Zr2Al3 (P4/m, no. 83) by r2SCAN meta-GGA => density of electronic states at εF 0.50 per eV per atom
Zr4InGa (P4/mcc, no. 124) by r2SCAN meta-GGA => density of electronic states at εF 0.92 per eV per atom